We ran HSE06 on CoHf$_{5}$Zn$_{4}$ (110) (space group P4/mmm) (film thickness 6.8 Å) and found that its calculated energy band gap is 0.00 eV.

When Be$_{2}$O$_{6}$PaRb$_{3}$ (space group P$\bar{3}$m1) is calculated with HSE06, the calculated energy band gap is 4.25 eV.

When Cu$_{2}$MgSeSiTe$_{3}$ (space group Cm) is calculated with r²SCAN+rVV10, the calculated energy band gap is 1.03 eV.

When ordered BaIn$_{2.5}$Al$_{1.5}$ (space group P$\bar{4}$m2) (at 1 GPa) is calculated with LDA, the calculated energy band gap is 0.00 eV.